Calculated properties

Crystal  Space group  Functional  Static electronic refractive index (DFT+DMFT)
MgO3V  Cmcm  r²SCAN+DMFT at 600 K with no U on the anions, paramagnetic, at long wavelengths  1.90